Simulation summary

With r2SCAN meta-GGA, we obtain for MgZnAl2Sb2Te2 (Pmn21) a magnetic moment of 0.00 μB per formula unit.
With DFT (PBEsol), we obtain for CoRuScTi (P4mm, no. 99) a magnetic moment of 0.18 μB per formula unit.
With r2SCAN meta-GGA, we obtain for Mg3Bi2 (P42/nmc) a magnetic moment of 0.00 μB per formula unit.
Calculations on CrS2 (P-3m1, no. 164) with DFT-LDA yield a magnetic moment of 2.05 μB per formula unit.
With r2SCAN meta-GGA, we obtain for Al3Ga2Pt3 (R-3m, no. 166) a magnetic moment of 0.00 μB per formula unit.
With r2SCAN meta-GGA, we obtain for Ge3Si (Pmma, no. 51) a magnetic moment of 0.00 μB per formula unit.
With r2SCAN meta-GGA, we obtain for TcSb (P213) a magnetic moment of 0.00 μB per formula unit.
With HSE06 hybrid DFT, we obtain for PrAlO3 (R-3c) (remark: other calculations of this phase find no net moment) a magnetic moment of 2.0 μB per formula unit.
Calculations on Ge4Li10O20SiSr5 (C2, no. 5) with r2SCAN meta-GGA yield a magnetic moment of 0.00 μB per formula unit.
Calculations on CaCuF4 (I4/mcm) with r²SCAN+U yield a magnetic moment of 0.00 μB per formula unit.
With r2SCAN meta-GGA, we obtain for AgAu2Ga (Pnma, no. 62) a magnetic moment of 0.00 μB per formula unit.
Calculations on Ta2FePt6 (C2/m) with r2SCAN meta-GGA yield a magnetic moment of 0.00 μB per formula unit.